Simulation summary

* monoclinic PaCrAl [C2/m]: r²SCAN Fermi-level DOS projected onto Pa 6d orbitals (per eV per Pa atom) 0.31, Fermi-level DOS projected onto Pa 5f orbitals (per eV per Pa atom) 0.83, Fermi-level DOS projected onto Cr 3d orbitals (per eV per Cr atom) 0.86, Fermi-level DOS projected onto Al 3p orbitals (per eV per Al atom) 0.29